fluorite-type CoSi2 [Fm-3m], +6.75% shear strain between [110] and [001]
functional: r²SCAN
remark: without LO-TO splitting
maximum zone-center phonon frequency (no LO-TO splitting): 365 cm-1

MgHf<sub>2</sub>Zr<sub>2</sub> [Cmcm, no. 63]
functional: r²SCAN
ρλ product along the least favorable axis: 39.6 ×10⁻¹⁶ Ω m²
spin polarization P of the electric current: 8 %

Y<sub>2</sub>Au<sub>2</sub>GeSi [P3m1, no. 156]
functional: r²SCAN
asymmetry parameter of the electric field gradient at Ge: 0.00
zz component of the Si electric-field-gradient tensor in its principal axis system: 0.29 ×10²¹ V/m²
asymmetry parameter of the electric field gradient at Si: 0.00

InMnVF6 [P312]
functional: r²SCAN
remark: doubtful: the run may have ended in a false, metastable or unconverged electronic or spin state
lowest zone-center optical phonon frequency (negative if imaginary): -573.4 cm-1

RhPd2AuIn4 [R-3m]
functional: r²SCAN
calculated band gap: 0.00 eV

BaIn<sub>2</sub>O<sub>4</sub> [Pnma, no. 62]
functional: r²SCAN
frequency of the highest polar LO mode: 553 cm-1

FeOCl [Pmmn, no. 59]
functional: r2SCAN+U+rVV10
Fe 3d PDOS per atom integrated over occupied states: 5.7
iron 3d band centre (filled states only, valence band top at zero): -5.72 eV
O 2p PDOS per atom integrated over occupied states: 5.2
oxygen 2p band centre (filled states only, valence band top at zero): -3.01 eV
Cl 3p PDOS per atom integrated over occupied states: 5.5
chlorine 3p band centre (filled states only, valence band top at zero): -1.99 eV

YB3O6 [Ibam]
functional: r²SCAN
elastic modulus c<sub>44</sub>: 115 GPa
elastic modulus c<sub>55</sub>: 29.3 GPa
elastic modulus c<sub>66</sub>: 32.7 GPa

Zr(O<sub>0.9375</sub>Te<sub>0.0625</sub>)<sub>2</sub> [P2<sub>1</sub>/c, no. 14], random solid solution
functional: r²SCAN
remark: The cell didn't keep the structure that is given, since its atoms moved up to 1.7 Å from their sites, so its values are those of a distorted form
volume per atom: 13.7 Å3/atom

CaPdCu4 [F-43m]
functional: r²SCAN
DOS at the Fermi level: 0.26 per eV per atom

Y5Pt [C2/m]
functional: r²SCAN
net magnetic moment μ: 0.17 μ_B/atom

La<sub>2</sub>RhPd<sub>3</sub>Sb<sub>4</sub> [P-4m2, no. 115]
functional: r²SCAN
La 5d projected DOS at the Fermi level (states/eV per La atom): 0.51
La 4f projected DOS at the Fermi level (states/eV per La atom): 0.084
Rh 4d projected DOS at the Fermi level (states/eV per Rh atom): 0.78
Pd 4d projected DOS at the Fermi level (states/eV per Pd atom): 0.19
Sb 5s projected DOS at the Fermi level (states/eV per Sb atom): 0.038
Sb 5p projected DOS at the Fermi level (states/eV per Sb atom): 0.29